Simulation summary

α-Ga2O3 by PBEsol+D3(BJ) -> unit cell volume (hexagonal axes) 292.1 Å³, number of formula units Z 6
orthorhombic CaPdSn in No. 62 by DFT-r2SCAN -> unit-cell volume (Z = 4) 271.9 Å³
LiSrCuClF5 in P1 by DFT-r2SCAN -> unit cell volume (9 atoms) 129.1 Å³
hexagonal Co13Pt3 in No. 187 by DFT-PBEsol -> unit cell volume (16 atoms) 182.4 Å³, volume per atom 11.40 Å³